Computed values

Calculations on Ba3BiRuIrO9 (Cc) with r2SCAN yield a closest Ru–O contact distance of 1.92 angstrom, a closest Ir–O contact distance of 1.99 angstrom, a closest Bi–O contact distance of 2.22 angstrom and a closest Ba–O contact distance of 2.73 angstrom. With r2SCAN, we obtain for NbO2 (P-1) a closest Nb–O contact distance of 1.95 angstrom.